Q: What does DFT (LDA) give for tetragonal Pt2 Rh1 Ta1 (space group P4/mmm)?
A: The unit cell volume (4 atoms) is 58.80 Å³.